DFT results

Within DFT-PBEsol, HgCdSe2 [R3m, rhombohedral] is found to have a unit-cell volume (hexagonal axes) of 342.4 Å³ and a number of formula units Z of 3. Sn2Sr5P6 [Pbam, orthorhombic] was studied in r²SCAN+rVV10, where its unit-cell volume equals 696.0 Å³ and its number of formula units Z equals 2. MnCoO4 [Pmc2_1, orthorhombic] was studied in r²SCAN+U+rVV10, where its unit-cell volume (12 atoms) equals 122.0 Å³. BiInPd [P6_3mc, hexagonal] was studied in DFT-HSE06, where its unit-cell volume equals 145.5 Å³, its number of atoms in the cell equals 6 and its volume per atom equals 24.25 Å³.